Cmcm ZrSi2 (001) on a F-43m SiC (110) substrate by r²SCAN+rVV10 with HSE06 band edges (remark: this method failed a lab check: a barrier's change between two metals on one substrate) -> electron injection barrier 0.52 eV, hole injection barrier 1.71 eV
PdCoO2–4H-SiC (0001) interface by r²SCAN with HSE06 band edges (remark: this method failed its lab check) -> electron injection barrier 0.59 eV, hole injection barrier 2.55 eV
ZrSi–Si (110) interface by r²SCAN with HSE06 band edges -> electron injection barrier 0.295 eV, hole injection barrier 0.824 eV
Pnma TiSi(110) on Fm-3m GeTe(110) by r²SCAN+rVV10 with HSE06 band edges (remark: this method failed a lab check: a barrier's change between two metals on one substrate) -> electron injection barrier 0.26 eV, hole injection barrier 0.02 eV
Fd-3m HfW2 (100) on a Pnma BaCO3 (101) substrate by r²SCAN+rVV10 with HSE06 band edges (remark: this method failed a lab check: a barrier's change between two metals on one substrate) -> electron injection barrier 2.25 eV, hole injection barrier 4.02 eV
Im-3m Mo (111) on a P-3m1 BaMg2As2 (0001) substrate by r²SCAN+rVV10 with HSE06 band edges (remark: this method failed a lab check: a barrier's change between two metals on one substrate) -> electron injection barrier 0.208 eV, hole injection barrier 1.37 eV
Fm-3m CoSi2(111) on I-42d AgGaS2(110) by r²SCAN+rVV10 with HSE06 band edges (remark: this method failed a lab check: a barrier's change between two metals on one substrate) -> electron injection barrier 0.43 eV, hole injection barrier 1.84 eV
1L-PtSe2 on a Cu (100) electrode by r²SCAN+rVV10 with HSE06 band edges (remark: this method failed a lab check: a barrier's change between two contacts, against spectra) -> electron injection barrier 0.934 eV, hole injection barrier 0.807 eV